Calculations on rhombohedral InSbTe in R-3m with r2SCAN+rVV10 yield a calculated density of 5.84 g/cc, a decomposition energy (negative if stable) of 34 meV/atom, a cohesive energy (E_coh) of 2.91 eV/atom and a total density of states (TDOS) at EF of 0.05 per eV per atom.
With DFT-r2SCAN, we obtain for monoclinic Th6N5 in C2/m a calculated density of 11.69 g/cc, a decomposition energy (negative if stable) of 68 meV/atom, a cohesive energy (E_coh) of 6.92 eV/atom and a total density of states (TDOS) at EF of 0.54 per eV per atom.
Calculations on amorphous gallium indium zinc oxide (Ga0.65In0.27Zn0.08O1.46) with r2SCAN+rVV10 (remark: a learned potential made the glass) yield a mass density (ρ) of 5.82 g/cc.
With DFT-r2SCAN, we obtain for double perovskite Ca2AlTaO6 a calculated density of 5.76 g/cc, a decomposition energy (negative if stable) of -31 meV/atom and a cohesive energy (E_coh) of 6.64 eV/atom.
Calculations on orthorhombic Zr2Cr4Si5 in Ibam with DFT-r2SCAN yield a calculated density of 5.70 g/cc, a decomposition energy (negative if stable) of 18 meV/atom, a cohesive energy (E_coh) of 4.91 eV/atom and a total density of states (TDOS) at EF of 0.47 per eV per atom.
With DFT-r2SCAN, we obtain for SrIn2S4 in I422 a calculated density of 4.021 g/cc, an average nearest-neighbour interatomic distance of 2.588 Å, a lattice parameter a of 7.531 Å, a lattice parameter c of 6.488 Å and an average nearest-neighbor distance at the 4-coordinate In site of 2.484 Å.
Calculations on monoclinic CsNbOF4 in C2 with rev-vdW-DF2 yield a calculated density of 4.23 g/cc and a decomposition energy (negative if stable) of 16 meV/atom.
Calculations on amorphous Sn-In-O (cation ratio Sn:In = 80:20) with r2SCAN+rVV10 (remark: a learned potential made the glass) yield a mass density (ρ) of 6.541 g/cc, a Young's modulus E of 115.072 GPa, a cation coordination number (mean) of 5.861, a mean nearest-neighbour bond distance of 2.085 Å and a formation energy E_f of -1.733 eV/atom.
Calculations on LaZnNiFeO6 in Cm with r2SCAN+U yield a calculated density of 6.48 g/cc.
With r2SCANh, we obtain for triclinic Ca23PbW7PoO48 in P-1 a calculated density of 5.43 g/cc and a decomposition energy (negative if stable) of 29 meV/atom.
With r2SCAN+rVV10, we obtain for orthorhombic ZrSbAs in Pnma a calculated density of 7.46 g/cc, a decomposition energy (negative if stable) of 89 meV/atom, a cohesive energy (E_coh) of 4.76 eV/atom and a total density of states (TDOS) at EF of 0.17 per eV per atom.
Calculations on rhombohedral TmScS3 in R3c with DFT-r2SCAN yield a calculated density of 4.56 g/cc and a decomposition energy (negative if stable) of 36 meV/atom.
Calculations on monoclinic Se2F in C2/m with rev-vdW-DF2 yield a calculated density of 4.945 g/cc, an average nearest-neighbour interatomic distance of 2.354 Å, a lattice parameter a of 10.97 Å, a unit-cell parameter b of 3.444 Å, a lattice parameter c of 7.604 Å and a conventional unit cell angle β of 124.1 deg.
With DFT-r2SCAN, we obtain for orthorhombic BaAc2Al2TiO9 in Cmmm a calculated density of 7.75 g/cc, a decomposition energy (negative if stable) of 14 meV/atom and a cohesive energy (E_coh) of 6.62 eV/atom.
With DFT-r2SCAN, we obtain for orthorhombic BaMoO4 in Pnma a calculated density of 4.82 g/cc. In experiments on BaMoO4 (I41/a), the density is 4.975 g/cm³ (298 K).
Calculations on tetragonal Y2ScIn in P4/mmm with DFT-r2SCAN yield a calculated density of 5.17 g/cc.
Calculations on tetragonal Ti5NbFe4 in P4/mmm with DFT-r2SCAN yield a calculated density of 6.75 g/cc, a decomposition energy (negative if stable) of 22 meV/atom, a cohesive energy (E_coh) of 5.01 eV/atom and a total density of states (TDOS) at EF of 0.35 per eV per atom.
Calculations on monoclinic LaV3O9 in P21/m with DFT-r2SCAN yield a calculated density of 4.19 g/cc, a decomposition energy (negative if stable) of 15 meV/atom and a cohesive energy (E_coh) of 6.18 eV/atom.
With r2SCAN+rVV10, we obtain for chalcopyrite MgSnSb2 a calculated density of 4.68 g/cc, a decomposition energy (negative if stable) of 22 meV/atom and a cohesive energy (E_coh) of 2.91 eV/atom.
With r2SCAN+U, we obtain for orthorhombic La4Cu4O9 in Pmm2 a calculated density of 5.45 g/cc and a decomposition energy (negative if stable) of 37 meV/atom.
Calculations on rhombohedral Ca3CdO4 in R-3m with DFT-r2SCAN yield a calculated density of 4.500 g/cc, an average nearest-neighbour interatomic distance of 2.386 Å, a lattice parameter a of 3.397 Å, a lattice parameter c of 65.70 Å and an average nearest-neighbor distance at the 6-coordinate Ca site of 2.393 Å.
Calculations on orthorhombic W3IrB3 in Cmcm with DFT-r2SCAN yield a calculated density of 16.67 g/cc, a decomposition energy (negative if stable) of 55 meV/atom, a cohesive energy (E_coh) of 7.40 eV/atom and a total density of states (TDOS) at EF of 0.47 per eV per atom.
Calculations on amorphous HfAlSiOx (Hf:Al:Si = 63:19:18) with r2SCAN+rVV10 (remark: a learned potential made the glass) yield a mass density (ρ) of 7.227 g/cc, a Young's modulus E of 129.172 GPa, a cation coordination number (mean) of 5.637, a mean nearest-neighbour bond distance of 2.003 Å and a formation energy E_f of -3.479 eV/atom.
With DFT-HSE06, we obtain for triclinic B5P2AsSb2 in P1 (ordered, space group P1, 44% unlike pairs) a calculated density of 5.066 g/cc, an average nearest-neighbour interatomic distance of 2.026 Å, a lattice parameter a of 5.915 Å, a unit-cell parameter b of 5.954 Å and a lattice parameter c of 9.054 Å.
Calculations on triclinic CoPd2ZrO6 in P-1 with r2SCAN+U yield a calculated density of 6.69 g/cc and a decomposition energy (negative if stable) of 46 meV/atom.
Calculations on amorphous HfAlOx (Hf:Al = 81:19) with r2SCAN+rVV10 (remark: a learned potential made the glass) yield a mass density (ρ) of 8.680 g/cc, a Young's modulus E of 160.236 GPa, a cation coordination number (mean) of 6.147, a mean nearest-neighbour bond distance of 2.071 Å and a formation energy E_f of -3.646 eV/atom.
With DFT-r2SCAN, we obtain for orthorhombic CoNi4Sb4Te in Cmcm a calculated density of 8.73 g/cc, a cohesive energy (E_coh) of 3.76 eV/atom and a total density of states (TDOS) at EF of 0.51 per eV per atom.
Calculations on amorphous Si56Ge44 oxide with r2SCAN+rVV10 (remark: a learned potential made the glass; the cells have voids) yield a mass density (ρ) of 2.86 g/cc.
With r2SCAN+rVV10, we obtain for trigonal ScTe in P-3m1 a calculated density of 5.69 g/cc, a decomposition energy (negative if stable) of 38 meV/atom, a cohesive energy (E_coh) of 4.68 eV/atom and a total density of states (TDOS) at EF of 0.69 per eV per atom. Experimentally, ScTe (hexagonal, P63/mmc) has a density of 5.65 g/cm³ (298 K).
With DFT-r2SCAN, we obtain for ErFe5Al7 in Imm2 a calculated density of 5.64 g/cc, a decomposition energy (negative if stable) of -3 meV/atom and a total density of states (TDOS) at EF of 0.37 per eV per atom.
Calculations on Ni3ZrO5 in Cmcm with r2SCAN+U yield a calculated density of 6.50 g/cc and a decomposition energy (negative if stable) of 75 meV/atom.
With DFT-r2SCAN, we obtain for hexagonal Sc6Sn2P in P-62m a calculated density of 4.55 g/cc.